DFT results

Task: estimate the HISS+SOC result for BaRh2GaAs (space group I4mm, no. 107).
Answer: unit cell volume (10 atoms) 210.0 Å³

Q: What does LDA give for LiBiZr2O6 (space group Pmm2, no. 25)?
A: The cell volume V is 137.2 Å³, the number of formula units Z is 1 and the volume per atom is 13.72 Å³.

Task: estimate the r2SCAN result for LaPd3B (space group Pm-3m, no. 221).
Answer: volume of the unit cell (Z = 1) 84.71 Å³

Q: What does PBE+U give for RbCuVF5 (space group Imma, no. 74)?
A: The conventional cell volume is 520.3 Å³ and the number of formula units Z is 4.

Task: estimate the GFN1-xTB (tight binding) result for ZnCu7 (space group Fm-3m, no. 225).
Answer: unit cell volume (Z = 4) 459.7 Å³

Task: estimate the r2SCAN result for LiLuO2 (space group R-3m, no. 166).
Answer: cell volume V (hexagonal axes) 139.2 Å³ and number of formula units Z 3

Task: estimate the rigid-ion Morse (force field) result for karrooite (MgTi2O5) (space group Cmcm, no. 63).
Answer: unit cell volume 372.8 Å³ and number of atoms in the cell 32

Task: estimate the r²SCAN+rVV10 result for Y4AgHg3 (space group I4/mmm, no. 139).
Answer: unit cell volume (Z = 2) 394.4 Å³

Task: estimate the PBEsol result for VCuAl (space group P4/nmm, no. 129).
Answer: unit cell volume 78.40 Å³, number of atoms in the cell 6 and volume per atom 13.07 Å³

Task: estimate the HSE06 result for Na9Sm6NbO16 (space group P-42m, no. 111).
Answer: unit cell volume (32 atoms) 448.6 Å³ and volume per atom 14.02 Å³

Task: estimate the PBEsol result for NaGaO2 (space group R-3m).
Answer: volume of the conventional unit cell (hexagonal axes) 124.0 Å³ and number of atoms in the cell 12

Task: estimate the r²SCAN+rVV10 result for K2AgSbCl6 (space group Fm-3m, no. 225).
Answer: cell volume V 1161 Å³ and number of atoms in the cell 40

Q: What does MS-B86bl give for CsHgInCl6 (space group P312)?
A: The volume of the unit cell (9 atoms) is 335.3 Å³.

Q: What does PBEsol give for Sc2CuAg2 (space group I4/mmm, no. 139)?
A: The cell volume V is 175.1 Å³ and the number of formula units Z is 2.

Task: estimate the MACE-MPA-0 (machine-learned potential) result for Mn2Cr3AlSe8 (space group R-3m).
Answer: conventional cell volume (hexagonal axes, Z = 3) 917.4 Å³

Q: What does PBE give for In3Al2As2Sb3 (space group Imm2, no. 44)?
A: The volume of the unit cell is 621.8 Å³ and the number of atoms in the cell is 20.

Q: What does r2SCAN give for Ta3Al2N (space group P4132, no. 213)?
A: The unit cell volume (24 atoms) is 343.7 Å³.

Task: estimate the PBEsol result for Ta2Nb2Ru (space group I4/mmm, no. 139).
Answer: volume of the conventional unit cell (Z = 2) 166.3 Å³

Task: estimate the rVV10 result for PtTeClF (space group P-1, no. 2).
Answer: volume of the unit cell (Z = 2) 170.9 Å³

Task: estimate the r2SCAN result for HfNb3O6 (space group R-3, no. 148).
Answer: volume of the unit cell (hexagonal axes, 60 atoms) 837.6 Å³

Q: What does SevenNet-l3i5 (machine-learned potential) give for Cr3PtN (space group P-4m2) (remark: doubtful)?
A: The unit cell volume is 56.71 Å³ and the number of formula units Z is 1.

Task: estimate the r²SCAN+rVV10 result for LaAu6Si2 (space group P4/mmm, no. 123).
Answer: conventional cell volume (Z = 1) 166.0 Å³

Task: estimate the HSEsol result for Bi24SnGeO40 (space group P23, no. 195).
Answer: unit cell volume 1033 Å³ and number of atoms in the cell 66

Q: What does PBE give for calcite-type ScBO3 (space group R-3c)?
A: The cell volume V (hexagonal axes) is 307.6 Å³ and the number of atoms in the cell is 30.

Q: What does BEEF-vdW give for CdI2-type MgI2?
A: The unit cell volume is 113.9 Å³ and the number of atoms in the cell is 3.

Task: estimate the PBEsol result for HfPtSi (space group Pnma, no. 62).
Answer: unit-cell volume 189.4 Å³ and number of formula units Z 4

Q: What does r²SCAN+rVV10 give for Li2SiTeSe2 (space group Cmc21, no. 36)?
A: The cell volume V (Z = 4) is 594.7 Å³ and the volume per atom is 24.78 Å³.

Q: What does r2SCAN give for Ta2NiSi2 (space group C2/m, no. 12)?
A: The conventional cell volume is 279.9 Å³ and the number of atoms in the cell is 20.

Q: What does SG4 give for AgAu2AsTe4 (space group I-42m, no. 121)?
A: The unit cell volume (Z = 2) is 480.2 Å³ and the volume per atom is 30.01 Å³.

Task: estimate the r2SCAN result for Hg2Zn2Se3Te (space group C2, no. 5).
Answer: cell volume 436.1 Å³ and number of formula units Z 2

Q: What does MACE-MPA-0 (machine-learned potential) give for InScN2 (space group P3m1, no. 156)?
A: The cell volume V (4 atoms) is 60.92 Å³ and the volume per atom is 15.23 Å³.

Task: estimate the PET-OMat-S (machine-learned potential) result for CrN (space group P63/mmc, no. 194).
Answer: unit cell volume (Z = 2) 32.87 Å³